First-principles data

Crystal	Symmetry	Functional	Remark	Total spin moment [μB per formula unit]
intermetallic MgCu₈	I4/mmm	r2SCAN	-	0.00
LiBiOI₂	P4/nmm	rev-vdW-DF2	-	0.00
LiTmO2	P21/c	r2SCAN	4f moments left out	0.00
AlGePo	P-3m1	r2SCAN+rVV10	-	0.00